Simulation summary

crystal	symmetry	functional	result
CoTi3Cu4	P4mm	SevenNet-l3i5 (machine-learned potential)	unit cell volume 106.3 Å³; number of atoms in the cell 8
lithium magnesium nitride (LiMgN)	#216	HSE06 hybrid DFT	volume of the unit cell 121.2 Å³; number of formula units Z 4